Computed values

At the PBE+SOC level, rutile ruthenium(IV) oxide (lattice parameters set to RhO₂ values) shows a density of states within about 0.2 eV of the Fermi level of 0.559 states/eV per atom.
According to GGA-PBE, orthorhombic VHfSiGe (Pmm2) ((001) biaxial strain, ε = +2.4%) has a density of states within about 0.2 eV of the Fermi level of 0.528 states/eV per atom, an energy relative to the unstrained cell of 11.31 meV/atom and a mean in-plane stress, positive in tension of 4.937 GPa.
According to WC, body-centered cubic tantalum (external pressure of 16 GPa) has a density of states within about 0.2 eV of the Fermi level of 1.220 states/eV per atom and a mean Fermi velocity of 6.627 10⁵ m/s.
At the r²SCAN level, B2 ZnCu shows a density of states within about 0.2 eV of the Fermi level of 0.234 states/eV per atom, a mean Fermi velocity of 13.43 10⁵ m/s, a Drude plasma energy (mean over directions) of 9.900 eV and a resistivity times mean free path, ρλ (mean over directions) of 7.112 10⁻¹⁶ Ω m².
At the DFT-LDA level, rutile-type iridium oxide (external pressure of 9 GPa) shows a density of states within about 0.2 eV of the Fermi level of 0.435 states/eV per atom.
At the DFT-LDA level, A15 GaMo₃ shows a density of states within about 0.2 eV of the Fermi level of 0.426 states/eV per atom.
At the GGA-PBE level, cubic TiRu (Pm-3m) (lattice parameters set to RuAl values) shows a density of states within about 0.2 eV of the Fermi level of 0.252 states/eV per atom and a mean Fermi velocity of 7.610 10⁵ m/s.
At the rSCAN level, NbMoN2 (P-3m1) (+3% biaxial strain in the (11-20) plane) shows a density of states within about 0.2 eV of the Fermi level of 0.414 states/eV per atom.
According to r²SCAN, rhombohedral Al₂Mo₃Ti₃ (R32) has a density of states within about 0.2 eV of the Fermi level of 1.059 states/eV per atom, a shear modulus (Hill average) of 62.60 GPa, a Young's modulus (Hill average) of 167.1 GPa, an elastic constant C11 of 247.6 GPa, an elastic constant C12 of 131.9 GPa and an elastic constant C13 of 122.3 GPa.
According to GGA-PBE, cubic AlMoWTi (F-43m) has a density of states within about 0.2 eV of the Fermi level of 1.024 states/eV per atom and a mean Fermi velocity of 2.522 10⁵ m/s.
At the BLYP level, Nb2Si (P-3m1) shows a density of states within about 0.2 eV of the Fermi level of 0.557 states/eV per atom and a mean Fermi velocity of 5.409 10⁵ m/s.
At the vdW-DF-C09 level, Ti₂CGa MAX phase (P6₃/mmc) shows a density of states within about 0.2 eV of the Fermi level of 0.329 states/eV per atom.